Calculated properties

- V2Sc3MgLiN6 (space group R3m): DFT (r2SCAN) formation energy -1.50 eV/atom
- NiZrB4 (space group Cmmm): hybrid DFT (HSE06) (remark: doubtful: it includes the strain energy of another functional's geometry) formation energy -0.61 eV/atom
- Pt2Ca3P4 (space group C2/m): DFT (r2SCAN) formation energy -1.16 eV/atom
- AuCu2Cs2I6 (space group C2/m): r2SCAN+rVV10 formation energy -0.71 eV/atom
- CdTlRbCl6 (space group P312): r2SCAN+rVV10 formation energy -1.42 eV/atom
- Ir3Si2 (space group P-3m1): hybrid DFT (HSE06) (remark: doubtful: it includes the strain energy of another functional's geometry) formation energy -0.81 eV/atom
- Tl2Hg3Te4 (space group C2/c): revPBE (remark: it relaxed far from the starting structure) formation energy -0.18 eV/atom
- SnGeC4Si2 (space group I-4): SevenNet-0 (machine-learned potential) formation energy 0.18 eV/atom